Calculations on cubic Eu3 In1 N1 [Pm$\bar{3}$m, No. 221] with DFT-r2SCAN yield a unit-cell volume (Z = 1) of 129.6 Å³.